Formula & Symmetry & Functional & Shortest Sc–Ag distance [Å] & Shortest Sc–Te distance [Å] \\
\hline
Sc$_6$AgTe$_2$ & #189 & r2SCAN & 2.76 & 2.98 \\